DFT results

Formula; Space group; Functional; Remark; Result
GdO; F-43m; r2SCAN meta-GGA; -; unit cell volume (Z = 4) 153.7 Å³
monoclinic KSb2; C2/m; r2SCAN meta-GGA; -; volume of the conventional unit cell (12 atoms) 466.9 Å³
orthorhombic Pb2CdS3; Immm; PET-OMat-S (machine-learned potential); -; "cell volume (12 atoms) 300.1 Å³; volume per atom 25.01 Å³"
monoclinic FrCs2K3Br6; C2/m; PET-MAD-S 1.6 (machine-learned potential); -; cell volume (24 atoms) 1027 Å³
SrLiN; I4mm; DFT-LDA; -; "cell volume 89.88 Å³; number of atoms in the cell 6"
ThCo; P63/mmc; r2SCAN+rVV10; -; unit-cell volume (4 atoms) 83.72 Å³
monoclinic TlGaSeTe; C2; MACE-MPA-0 (machine-learned potential); -; "unit-cell volume 513.6 Å³; number of atoms in the cell 16"
tetragonal K2FeV2O7; P-42_1m; r2SCAN+U; -; "conventional cell volume 406.3 Å³; number of atoms in the cell 24; volume per atom 16.93 Å³"
omega-titanium; -; spline MEAM (force field); -; cell volume V (3 atoms) 51.72 Å³
trigonal In2GaN3; P3m1; PET-MAD-S 1.6 (machine-learned potential); -; "unit-cell volume 85.06 Å³; number of atoms in the cell 6; volume per atom 14.18 Å³"
tetragonal CsPO3 (caesium metaphosphate); P-42_1c; r2SCAN0; -; "conventional cell volume 736.8 Å³; number of atoms in the cell 40; volume per atom 18.42 Å³"
monoclinic Y3GaTe2; C2/m; r2SCAN meta-GGA; -; cell volume V (Z = 4) 686.9 Å³
monoclinic Ba3FeTiN4; C2/m; r2SCAN meta-GGA; -; conventional cell volume (36 atoms) 715.7 Å³
Hf2SnGeO8; Cmm2; r2SCAN meta-GGA; -; "volume of the conventional unit cell 278.7 Å³; number of formula units Z 2"
orthorhombic Ti2SiPb; Pmmm; DFT (PBE); doubtful: the cell's symmetry or starting geometry may have kept it from a lower structure; "unit-cell volume 73.15 Å³; number of atoms in the cell 4"
monoclinic Ca2IrInO6; C2/m; DFT (PBEsol); -; "unit cell volume 247.2 Å³; number of formula units Z 2"
monoclinic MgGa2Te2Se2; C2; DFT (PBEsol); -; unit cell volume (14 atoms) 394.9 Å³
trigonal TiSiC2; P3m1; DFT (PBE); -; "conventional cell volume 94.52 Å³; number of atoms in the cell 8; volume per atom 11.81 Å³"
cubic HfAuCoZn; F-43m; HSE06 hybrid DFT; not the ground state; volume of the unit cell (16 atoms) 259.2 Å³
monoclinic Cd2Hg4Se5S; Cm; DFT (PBEsol); -; "volume of the unit cell 672.1 Å³; number of atoms in the cell 24"
cubic Ca2AlBiO6; Fm-3m; SOGGA; -; unit-cell volume (Z = 4) 479.5 Å³
monoclinic Rb3Ce2MgS6; C2/m; r2SCAN+rVV10; -; "volume of the unit cell (Z = 2) 655.7 Å³; volume per atom 27.32 Å³"
rhombohedral NbSSe; R3m; PBE+D3(BJ); -; "volume of the unit cell (hexagonal axes) 177.1 Å³; number of formula units Z 3"
gamma-BiB3O6; P21/c; r2SCAN meta-GGA; -; "unit cell volume 363.2 Å³; number of formula units Z 4"
hexagonal Cd3SeTe2; P6_3mc; PET-MAD-S 1.6 (machine-learned potential); -; "unit-cell volume 397.1 Å³; number of atoms in the cell 12"
Sn4Si3Ge; P3m1; r2SCAN meta-GGA; -; "unit cell volume 219.8 Å³; number of atoms in the cell 8; volume per atom 27.47 Å³"
rhombohedral NaLaIn2Br6; R3; DFT (PBEsol); -; cell volume (hexagonal axes, 30 atoms) 1067 Å³
rhombohedral lanthanum gallium oxide; R-3c; HSE06 hybrid DFT; -; "unit cell volume (hexagonal axes) 352.3 Å³; number of formula units Z 6"
tetragonal FeNi6Cu; P4/mmm; PET-OMat-S (machine-learned potential); -; "unit-cell volume 87.76 Å³; number of formula units Z 1"
tetragonal Ba3MgAg2; P4/mmm; AM05; -; "unit cell volume 202.0 Å³; number of atoms in the cell 6"
monoclinic CuBr2·4H2O; P2_1/c; r2SCAN+rVV10; -; cell volume V (Z = 2) 332.4 Å³
orthorhombic Cs2PbSb2; Ibam; HSE06 hybrid DFT; -; "unit-cell volume (Z = 4) 993.3 Å³; volume per atom 49.67 Å³"